Simulation summary

r²SCAN predicts that Cl replacing S in orthorhombic AlCuSSe (space group No. 24) (site fraction 1/8) (remark: doubtful) has a lattice parameter along the a axis of 5.503 Å, a b of 5.489 Å, a unit-cell parameter c of 10.76 Å and a mean dopant–neighbour distance over the 4 closest atoms of 2.757 Å. r²SCAN predicts that orthorhombic Ru2CaP2 (space group No. 69) has a lattice parameter along the a axis of 5.720 Å, a b of 5.721 Å, a unit-cell parameter c of 9.867 Å, a D_calc of 6.256 g cm⁻³, an average nearest-neighbor distance ⟨dNN⟩ of 2.487 Å and a mean nearest-neighbour (NN) distance of calcium for a coordination number of 16 of 3.172 Å. r²SCAN predicts that trigonal HgCdSSe (space group No. 156) (biaxially strained by -1.6% in the (0001) plane) has a lattice parameter along the a axis of 4.201 Å, a unit-cell parameter c of 7.079 Å, a D_calc of 6.508 g cm⁻³, an average nearest-neighbor distance ⟨dNN⟩ of 2.577 Å, a minimum first-shell distance around S of 2.552 Å and a distance from sulfur to the furthest atom in its first coordination sphere of 2.556 Å. HSE06 predicts that tetragonal AlScN2 (space group No. 141) has a lattice parameter along the a axis of 4.364 Å, a unit-cell parameter c of 8.349 Å, a D_calc of 4.176 g cm⁻³, an average nearest-neighbor distance ⟨dNN⟩ of 2.033 Å, a minimum first-shell distance around Sc of 2.184 Å and a distance from scandium to the furthest atom in its first coordination sphere of 2.193 Å. Measurements on AgLuTe2 (trigonal, CuScS2 type, P3m1) find a density of 8.06 g/cm³ (X-ray). HSE06 gives trigonal AgLuTe2 (space group No. 164) a lattice parameter along the a axis of 4.308 Å, a unit-cell parameter c of 7.022 Å, a D_calc of 7.914 g cm⁻³, an average nearest-neighbor distance ⟨dNN⟩ of 3.044 Å and a mean nearest-neighbour (NN) distance of lutetium for a coordination number of 6 of 3.043 Å. r²SCAN gives Ni replacing Co (site 1 of 2) in monoclinic Co3MgO6 (space group No. 12) (site fraction 1/9) a lattice parameter along the a axis of 4.826 Å, a b of 8.339 Å, a unit-cell parameter c of 5.080 Å, a mean dopant–neighbour distance over the 6 closest atoms of 1.876 Å and a relative change in volume per atom of 0.115 %. Measurements on BiNO4 (phase not stated) find a density of 4.93 g/cm³ (298 K). HSE06+D3 predicts that BiNO4 (space group Aem2) has a lattice parameter along the a axis of 9.797 Å, a b of 5.739 Å, a unit-cell parameter c of 5.800 Å, a D_calc of 5.845 g cm⁻³, an average nearest-neighbor distance ⟨dNN⟩ of 1.564 Å and an average spacing between adjacent layers of 9.797 Å. r²SCAN predicts that Ga6AlP2As5 (space group Cm) has a lattice parameter along the a axis of 17.27 Å, a b of 3.967 Å and a unit-cell parameter c of 9.707 Å.